Fe8GaO16Zn3 in Pm by r2SCAN+U -> mean on site force constant (Zn) 157 N/m, mean on site force constant (Fe) 235 N/m, mean on site force constant (Ga) 300 N/m, mean on site force constant (O) 199 N/m
MnO5Zn4 in P3m1 by r2SCAN+U -> mean on site force constant (Zn) 172 N/m, mean on site force constant (Mn) 176 N/m, mean on site force constant (O) 196 N/m
Al2P2Sr in P6_3/mmc by DFT (r2SCAN) -> mean on site force constant (Sr) 90 N/m, mean on site force constant (Al) 135 N/m, mean on site force constant (P) 143 N/m
scheelite-type potassium pertechnetate by DFT (r2SCAN) -> mean on site force constant (K) 37 N/m, mean on site force constant (Tc) 1136 N/m, mean on site force constant (O) 278 N/m
CaPdF6 in R-3 by DFT (r2SCAN) -> mean on site force constant (Ca) 129 N/m, mean on site force constant (Pd) 807 N/m, mean on site force constant (F) 148 N/m
BiCuO3 in Pnma by DFT (r2SCAN) -> mean on site force constant (Bi) 200 N/m, mean on site force constant (Cu) 429 N/m, mean on site force constant (O) 204 N/m
O6PtSr2Y in P2_1/c by DFT (r2SCAN) -> mean on site force constant (Sr) 85 N/m, mean on site force constant (Y) 234 N/m, mean on site force constant (Pt) 738 N/m, mean on site force constant (O) 170 N/m
CoMg14NiO16 in Pmmm by r2SCAN+U -> mean on site force constant (Mg) 190 N/m, mean on site force constant (Ni) 212 N/m, mean on site force constant (Co) 204 N/m, mean on site force constant (O) 197 N/m
ilmenite-type sodium manganese trichloride by r2SCAN+U -> mean on site force constant (Na) 34 N/m, mean on site force constant (Mn) 85 N/m, mean on site force constant (Cl) 59 N/m
CuO6RhSr2 in I4/m by DFT (r2SCAN) -> mean on site force constant (Sr) 100 N/m, mean on site force constant (Cu) 168 N/m, mean on site force constant (Rh) 495 N/m, mean on site force constant (O) 142 N/m
vaterite-type erbium orthoborate in C2/c by DFT (r2SCAN) -> mean on site force constant (Er) 242 N/m, mean on site force constant (B) 493 N/m, mean on site force constant (O) 319 N/m
CrNbO4 in C2/m by r2SCAN+U -> mean on site force constant (Cr) 365 N/m, mean on site force constant (Nb) 567 N/m, mean on site force constant (O) 247 N/m
MgCd2ZnO4 in Imma by DFT (r2SCAN) -> mean on site force constant (Mg) 133 N/m, mean on site force constant (Cd) 156 N/m, mean on site force constant (Zn) 111 N/m, mean on site force constant (O) 130 N/m
ordered Ba0.5Ca0.5O in Pnma by DFT (r2SCAN) -> mean on site force constant (Ba) 98 N/m, mean on site force constant (Ca) 157 N/m, mean on site force constant (O) 95 N/m
CoFeNiO4 in Imma by r2SCAN+U -> mean on site force constant (Ni) 259 N/m, mean on site force constant (Co) 442 N/m, mean on site force constant (Fe) 301 N/m, mean on site force constant (O) 232 N/m
Sr4Mn3O10 in Cmce by r2SCAN+U -> mean on site force constant (Sr) 103 N/m, mean on site force constant (Mn) 483 N/m, mean on site force constant (O) 194 N/m
ussingite (AlHNa2O9Si3) by DFT (r2SCAN) -> mean on site force constant (Na) 46 N/m, mean on site force constant (Al) 479 N/m, mean on site force constant (H) 156 N/m, mean on site force constant (Si) 777 N/m, mean on site force constant (O) 364 N/m
BCs2KP2 in C2/m by r2SCAN+rVV10 -> mean on site force constant (Cs) 24 N/m, mean on site force constant (K) 34 N/m, mean on site force constant (B) 285 N/m, mean on site force constant (P) 163 N/m
GaPtTi in P6_3/mmc by DFT (r2SCAN) -> mean on site force constant (Ti) 110 N/m, mean on site force constant (Pt) 153 N/m, mean on site force constant (Ga) 148 N/m
lanthanum tetraphosphate (La2P4O13) in C2/c by DFT (r2SCAN) -> mean on site force constant (La) 206 N/m, mean on site force constant (P) 1024 N/m, mean on site force constant (O) 366 N/m
AgO8ScTe2 in Cmmm by DFT (r2SCAN) -> mean on site force constant (Ag) 103 N/m, mean on site force constant (Sc) 185 N/m, mean on site force constant (Te) 603 N/m, mean on site force constant (O) 196 N/m
Cu4HfS4 in I-42m by DFT (r2SCAN) -> mean on site force constant (Cu) 56 N/m, mean on site force constant (Hf) 342 N/m, mean on site force constant (S) 148 N/m
GaHfIrRu in F-43m by DFT (r2SCAN) -> mean on site force constant (Hf) 258 N/m, mean on site force constant (Ru) 212 N/m, mean on site force constant (Ir) 221 N/m, mean on site force constant (Ga) 125 N/m
InGaN2 in Pmc21 by DFT (r2SCAN) -> mean on site force constant (In) 255 N/m, mean on site force constant (Ga) 270 N/m, mean on site force constant (N) 260 N/m